First-principles data

* PtCuZn [I4mm]: SCAN unit cell volume (6 atoms) 77.82 Å³
* trigonal RbHgBiBr₆ [#149]: MACE-MPA-0+D3(BJ) (machine-learned potential) unit cell volume 341.4 Å³, number of formula units Z 1
* CeNiSi [P63/mmc]: PET-OMat-S (machine-learned potential) unit cell volume 112.3 Å³, number of formula units Z 2
* tetragonal Ba₄AgZn [#123]: PET-OMat-S (machine-learned potential) unit cell volume (6 atoms) 265.0 Å³, volume per atom 44.16 Å³